- K3RhCl6 [P21/c]: r²SCAN+rVV10 shifted to the HSE06 gap absorption threshold for vertical transitions at α = 1 μm⁻¹ 3.56 eV, calculated blueshift of the absorption onset from the bandgap 0.13 eV, absorption threshold for vertical transitions at α = 10 μm⁻¹ 3.90 eV, direct contribution to the absorption coefficient at 589 nm 0.00 per μm, photovoltaic efficiency limit of a 0.5 μm film from direct optical transitions 1.0 %
- BaSr3Sn4O12 [Pm]: r²SCAN shifted to the HSE06 gap absorption threshold for vertical transitions at α = 1 μm⁻¹ 3.79 eV, calculated blueshift of the absorption onset from the bandgap 0.50 eV, absorption threshold for vertical transitions at α = 10 μm⁻¹ 4.44 eV, direct contribution to the absorption coefficient at 589 nm 0.00 per μm, photovoltaic efficiency limit of a 0.5 μm film from direct optical transitions 0.4 %